Computed values

## NaBaVF6 (#149)
rSCAN results
total magnetic moment: 2.00 μB/formula unit

## ErHf2Zr (#25)
PBEsol results
remark: another spin order may be lower
total magnetic moment: 2.62 μB/formula unit